DFT results

Calculations on C₂₄H₁₂Cl₄FeO₁₀S₈ (C2/m) with r²SCAN+rVV10 yield a volume of the unit cell (118 atoms) of 1586 Å³.
Calculations on CaLa₂PtO₆ (P2₁/c) with r²SCAN+rVV10 yield a volume of the unit cell (20 atoms) of 273.0 Å³.
Calculations on CdMgO2 (R-3m) with PBE+D3(BJ) yield a cell volume V (hexagonal axes) of 135.9 Å³ and a number of formula units Z of 3.
Calculations on Sr2CdBr6 (R-3m) with HSE06+D3 yield a cell volume (hexagonal axes, 27 atoms) of 877.0 Å³.
With N12, we obtain for Sn₅Ge₄Si₃ (Cm) a conventional cell volume (Z = 2) of 636.2 Å³.
With rVV10, we obtain for 4H-SnS₂ a unit cell volume of 142.0 Å³ and a number of atoms in the cell of 6.
Calculations on TaNb₃S₈ (P6̄m2) with GFN1-xTB (tight binding) (remark: doubtful: it relaxed to a cell whose proportions differ from the given one's by over 8%) yield a unit cell volume (12 atoms) of 196.5 Å³.
With PET-MAD-S 1.6 (machine-learned potential), we obtain for MgTe (P4₂/mnm) a unit cell volume (8 atoms) of 282.3 Å³ and a volume per atom of 35.29 Å³.
With PBEsol, we obtain for BaSrBiI (R3m) a unit cell volume (hexagonal axes) of 504.7 Å³ and a number of atoms in the cell of 12.
With r²SCAN, we obtain for ScO₂ (Fm3̄m) a unit cell volume of 129.2 Å³, a number of formula units Z of 4 and a volume per atom of 10.77 Å³.
With r²SCAN, we obtain for Ca3Cu4 (Cmcm) a unit cell volume (28 atoms) of 584.1 Å³.
With GFN1-xTB (tight binding), we obtain for Pb₆CdSTe₆ (R3m) a unit cell volume (hexagonal axes) of 1217 Å³ and a number of atoms in the cell of 42.